DFT results

r2SCAN+rVV10 predicts that ScGe(010) [Cmcm]/ScSi(010) [Cmcm], lattice match 3 has a separation work of 2.65 J/m², a shortest film–substrate distance of 2.73 Å and a ΔΦ (ScGe relative to ScSi) of 0.149 eV.

r2SCAN predicts that ZrTi2Cu (space group P4/mmm) has a mean Bader atomic volume of zirconium of 20.4 Å^3, a mean Bader atomic volume of titanium of 14.4 Å^3 and a mean Bader atomic volume of copper of 18.9 Å^3.

HSE06 gives neutral V$_{Sc}$ (6-fold site) in rhombohedral ZnSc$_{4}$MgO$_{8}$ (space group R3m) (28-atom cell) a mean outward displacement of first-shell atoms from the defect site of 0.197 Å and a largest displacement of a host atom of 0.260 Å.

r2SCAN gives rhombohedral NbTa$_{2}$CoBa$_{4}$O$_{12}$ (space group R-3m) a shear modulus G of 74 GPa and an elastic modulus of 191 GPa.